Calculated properties

compound; symmetry; theory; result
L21 AlCo2Nb(331) surface; -; r²SCAN; work function φ 4.40 eV
Ag4Au4Ba3; Immm, orthorhombic; r²SCAN; "Drude plasma frequency 3.52 eV; root-mean-square Fermi velocity 6.49 ×10⁵ m/s; resistivity–mean free path product (ρλ) 27.3 ×10⁻¹⁶ Ω m²; smallest intraband plasma frequency 2.70 eV; highest plasma frequency ωp in any direction 3.96 eV; resistivity × MFP along the best axis 21.8 ×10⁻¹⁶ Ω m²"